Calculated properties

At the DFT-r2SCAN level, YZrCu2Al2 [P-6m2] shows a lowest optical phonon at the zone centre (negative if imaginary) of 92.30 cm⁻¹.
At the DFT-PBEsol level, CdHgSeTe [R3m] shows a lowest optical phonon at the zone centre (negative if imaginary) of 20.30 cm⁻¹.
According to DFT-r2SCAN, Re5Si [Cmmm] has a lowest optical phonon at the zone centre (negative if imaginary) of 42.21 cm⁻¹.
According to DFT-PBEsol, PdAu4Sn [C2/m] (+2.25% biaxial strain in the (010) plane, other dimensions held) has a lowest optical phonon at the zone centre (negative if imaginary) of 35.18 cm⁻¹.
According to DFT-PBEsol, SbAsO4 [I41/a] has a lowest optical phonon at the zone centre (negative if imaginary) of -42.01 cm⁻¹, a mean electronic relative permittivity of 6.427, a long-wavelength refractive index (mean over directions) of 2.535 and a birefringence (extraordinary less ordinary index) of -0.052.
According to DFT-HSE06, Nb6WZn [I4/mmm] has a lowest optical phonon at the zone centre (negative if imaginary) of 90.75 cm⁻¹.
According to SG4, Hg2SeTe [P3m1] (on the lattice of Cd2SeTe) has a lowest optical phonon at the zone centre (negative if imaginary) of 15.40 cm⁻¹.
According to PET-OMAD-S+D3(BJ) (machine-learned potential), ZnS [P3m1] (-1% biaxial strain in the (10-10) plane) has a lowest optical phonon at the zone centre (negative if imaginary) of 32.03 cm⁻¹.
At the PET-OMAD-S (machine-learned potential) level, In2PSb [Pmn21] shows a lowest optical phonon at the zone centre (negative if imaginary) of 25.06 cm⁻¹, a mean lattice thermal conductivity at 300 K of 6.933 W/(m K) and a mean lattice thermal conductivity at 300 K with a single isotope of each element of 6.955 W/(m K).
According to DFT-HSE06, CaAg2SiSTe3 [Cm] has a lowest optical phonon at the zone centre (negative if imaginary) of 22.65 cm⁻¹.
According to DFT-PBEsol, SnPtSe4 [Imma] has a lowest optical phonon at the zone centre (negative if imaginary) of 53.59 cm⁻¹, a mean lattice thermal conductivity at 300 K of 7.909 W/(m K) and a mean lattice thermal conductivity at 300 K with a single isotope of each element of 8.095 W/(m K).
At the PET-OMAD-S+D3(BJ) (machine-learned potential) level, C28H16S2 [P21/c] shows a lowest optical phonon at the zone centre (negative if imaginary) of 23.95 cm⁻¹.
At the DFT-r2SCAN level, InGaY2N4 [R3m] (+3.6% uniaxial strain along [11-20]) shows a lowest optical phonon at the zone centre (negative if imaginary) of 34.08 cm⁻¹.
According to DFT-PBEsol, Ag2CuGeTe4 [I-42m] has a lowest optical phonon at the zone centre (negative if imaginary) of 45.55 cm⁻¹.
According to DFT-PBEsol, CdSe [P42/mnm] has a lowest optical phonon at the zone centre (negative if imaginary) of 12.64 cm⁻¹.
At the DFT-PBEsol level, IrPdGe4 [P4/mmm] shows a lowest optical phonon at the zone centre (negative if imaginary) of 91.03 cm⁻¹.